Computed values

crystal  symmetry  theory  unit cell volume (16 atoms) [Å³]
Ni2Ir3Zn3  P4/mmm  r2SCAN meta-GGA  204.5